DFT results

DFT-r2SCAN run on RuP (Pnma), (011) surface (remark: on (011), next to P and Ru) finished: r2SCAN activation energy for H₂ dissociation from the gas phase = 0.12 eV